First-principles data

| Compound | Space group | Method | Result |
|---|---|---|---|
| CaSnIrO6 | P-31c, No. 163 | DFT-r2SCAN | principal EFG component Vzz at the Ca site -0.43 ×10²¹ V/m²; asymmetry parameter η of the Ca EFG tensor 0.26; magnitude of e²qQ/h at the Ca site 0.426 MHz; highest-frequency Ca NQR line 0.091 MHz; principal EFG component Vzz at the Sn site 6.93 ×10²¹ V/m²; asymmetry parameter η of the Sn EFG tensor 0.03 |
| Tl4Y3BiSe8 | R-3m, No. 166 | r2SCAN+rVV10 | principal EFG component Vzz at the Y site 0.90 ×10²¹ V/m²; asymmetry parameter η of the Y EFG tensor 0.51; principal EFG component Vzz at the Bi site -6.39 ×10²¹ V/m²; asymmetry parameter η of the Bi EFG tensor 0.00; magnitude of e²qQ/h at the Bi site 65.2 MHz; highest-frequency Bi NQR line 10.9 MHz |
| Tl5Rh2Cl12 | C2/m, No. 12 | r2SCAN+rVV10 | principal EFG component Vzz at the Rh site -7.45 ×10²¹ V/m²; asymmetry parameter η of the Rh EFG tensor 0.14 |
| C8H12Cl4N4S2Zn | P-1, No. 2 | r2SCAN+rVV10 | principal EFG component Vzz at the Zn site -0.89 ×10²¹ V/m²; asymmetry parameter η of the Zn EFG tensor 0.33; magnitude of e²qQ/h at the Zn site 2.62 MHz; highest-frequency Zn NQR line 0.770 MHz |
| Li2AlB5O10 | P21/c | DFT-r2SCAN | principal EFG component Vzz at the Al site -1.00 ×10²¹ V/m²; asymmetry parameter η of the Al EFG tensor 0.35; magnitude of e²qQ/h at the Al site 3.53 MHz; highest-frequency Al NQR line 1.04 MHz |
| Mg2HfO4 | C2/m, No. 12 | DFT-r2SCAN | principal EFG component Vzz at the Mg site -1.32 ×10²¹ V/m²; asymmetry parameter η of the Mg EFG tensor 0.98; magnitude of e²qQ/h at the Mg site 6.33 MHz; highest-frequency Mg NQR line 1.68 MHz; principal EFG component Vzz at the Hf site 32.4 ×10²¹ V/m²; asymmetry parameter η of the Hf EFG tensor 0.57 |
| Cu5Au4Zn | C2/m | DFT-r2SCAN | principal EFG component Vzz at the Zn site 1.77 ×10²¹ V/m²; asymmetry parameter η of the Zn EFG tensor 0.74; magnitude of e²qQ/h at the Zn site 5.21 MHz; highest-frequency Zn NQR line 1.44 MHz |
| NdVO4 | I41/amd | DFT-r2SCAN | principal EFG component Vzz at the V site -4.18 ×10²¹ V/m²; asymmetry parameter η of the V EFG tensor 0.00; magnitude of e²qQ/h at the V site 5.26 MHz; highest-frequency V NQR line 1.13 MHz; principal EFG component Vzz at the O site 1.96 ×10²¹ V/m²; asymmetry parameter η of the O EFG tensor 0.57 |
| C12H9N2O5PV | P21/m, No. 11 | r2SCAN+rVV10 | principal EFG component Vzz at the V site 2.48 ×10²¹ V/m²; asymmetry parameter η of the V EFG tensor 0.50; magnitude of e²qQ/h at the V site 3.11 MHz; highest-frequency V NQR line 0.650 MHz; principal EFG component Vzz at the P site 3.11 ×10²¹ V/m²; asymmetry parameter η of the P EFG tensor 0.41 |
| La2NiAu2 | C2/m, No. 12 | DFT-r2SCAN | principal EFG component Vzz at the Ni site 6.18 ×10²¹ V/m²; asymmetry parameter η of the Ni EFG tensor 0.98; magnitude of e²qQ/h at the Ni site 24.2 MHz; highest-frequency Ni NQR line 13.9 MHz |
| Sc8C3OS4 | R-3m, No. 166 | DFT-r2SCAN | principal EFG component Vzz at the C site -0.20 ×10²¹ V/m²; asymmetry parameter η of the C EFG tensor 0.64; principal EFG component Vzz at the O site -0.41 ×10²¹ V/m²; asymmetry parameter η of the O EFG tensor 0.00; magnitude of e²qQ/h at the O site 0.252 MHz; highest-frequency O NQR line 0.076 MHz |
| Pd6AuTe | Fm-3m, No. 225 | DFT-r2SCAN | principal EFG component Vzz at the Pd site 9.00 ×10²¹ V/m²; asymmetry parameter η of the Pd EFG tensor 0.11; magnitude of e²qQ/h at the Pd site 144 MHz; highest-frequency Pd NQR line 43.0 MHz; principal EFG component Vzz at the Au site 0.00 ×10²¹ V/m²; principal EFG component Vzz at the Te site 0.00 ×10²¹ V/m² |
| RbZn4(BO3)3 | P2/c, No. 13 | DFT-r2SCAN | principal EFG component Vzz at the Rb site 7.08 ×10²¹ V/m²; asymmetry parameter η of the Rb EFG tensor 0.28; magnitude of e²qQ/h at the Rb site 22.9 MHz; highest-frequency Rb NQR line 11.6 MHz |
| In6Ga | C2/m | DFT-r2SCAN | principal EFG component Vzz at the Ga site -6.12 ×10²¹ V/m²; asymmetry parameter η of the Ga EFG tensor 0.17; magnitude of e²qQ/h at the Ga site 25.3 MHz; highest-frequency Ga NQR line 12.7 MHz |
| LaNiGe2 | Cmmm, No. 65 | DFT-r2SCAN | principal EFG component Vzz at the La site -3.13 ×10²¹ V/m²; asymmetry parameter η of the La EFG tensor 0.04; magnitude of e²qQ/h at the La site 15.6 MHz; highest-frequency La NQR line 3.34 MHz; principal EFG component Vzz at the Ni site -1.46 ×10²¹ V/m²; asymmetry parameter η of the Ni EFG tensor 0.17 |
| BaGdFe2O5 | Pmma, No. 51 | r2SCAN+U | principal EFG component Vzz at the Ba site 6.99 ×10²¹ V/m²; asymmetry parameter η of the Ba EFG tensor 0.21; magnitude of e²qQ/h at the Ba site 39.9 MHz; highest-frequency Ba NQR line 20.1 MHz; principal EFG component Vzz at the Gd site 3.91 ×10²¹ V/m²; asymmetry parameter η of the Gd EFG tensor 0.46 |
| CrCo3Ni4 | I4/mmm, No. 139 | DFT-r2SCAN | principal EFG component Vzz at the Cr site 2.49 ×10²¹ V/m²; asymmetry parameter η of the Cr EFG tensor 0.00; magnitude of e²qQ/h at the Cr site 9.04 MHz; highest-frequency Cr NQR line 4.52 MHz; principal EFG component Vzz at the Ni site 1.23 ×10²¹ V/m²; asymmetry parameter η of the Ni EFG tensor 0.63 |
| Ni9Rh2Cu | P4/mmm, No. 123 | DFT-r2SCAN | principal EFG component Vzz at the Rh site -0.66 ×10²¹ V/m²; asymmetry parameter η of the Rh EFG tensor 0.00; principal EFG component Vzz at the Cu site 1.38 ×10²¹ V/m²; asymmetry parameter η of the Cu EFG tensor 0.00; magnitude of e²qQ/h at the Cu site 7.35 MHz; highest-frequency Cu NQR line 3.67 MHz |
| Sc2ZrPd4Si4 | Immm, No. 71 | DFT-r2SCAN | principal EFG component Vzz at the Sc site 0.98 ×10²¹ V/m²; asymmetry parameter η of the Sc EFG tensor 0.42; magnitude of e²qQ/h at the Sc site 5.20 MHz; highest-frequency Sc NQR line 1.09 MHz; principal EFG component Vzz at the Zr site -2.83 ×10²¹ V/m²; asymmetry parameter η of the Zr EFG tensor 0.45 |
| Ca2LaCu2Al7 | R-3m, No. 166 | DFT-r2SCAN | principal EFG component Vzz at the Ca site -0.39 ×10²¹ V/m²; asymmetry parameter η of the Ca EFG tensor 0.00; magnitude of e²qQ/h at the Ca site 0.385 MHz; highest-frequency Ca NQR line 0.082 MHz; principal EFG component Vzz at the La site 9.02 ×10²¹ V/m²; asymmetry parameter η of the La EFG tensor 0.00 |
| Sc3Pt2Ga | P4/mmm | DFT-r2SCAN | principal EFG component Vzz at the Ga site 1.95 ×10²¹ V/m²; asymmetry parameter η of the Ga EFG tensor 0.00; magnitude of e²qQ/h at the Ga site 8.07 MHz; highest-frequency Ga NQR line 4.04 MHz |
| HfPtSi2 | Cmcm | DFT-r2SCAN | principal EFG component Vzz at the Hf site -6.59 ×10²¹ V/m²; magnitude of e²qQ/h at the Hf site 537 MHz; highest-frequency Hf NQR line 108 MHz |
| HfPd14Cu | P4/mmm, No. 123 | DFT-r2SCAN | principal EFG component Vzz at the Hf site -3.74 ×10²¹ V/m²; asymmetry parameter η of the Hf EFG tensor 0.00; magnitude of e²qQ/h at the Hf site 305 MHz; highest-frequency Hf NQR line 65.4 MHz; principal EFG component Vzz at the Cu site 0.83 ×10²¹ V/m²; asymmetry parameter η of the Cu EFG tensor 0.00 |
| SrSb3Se6 | P21/m | r2SCAN+rVV10 | principal EFG component Vzz at the Sr site -2.93 ×10²¹ V/m²; asymmetry parameter η of the Sr EFG tensor 0.09; magnitude of e²qQ/h at the Sr site 21.6 MHz; highest-frequency Sr NQR line 3.59 MHz |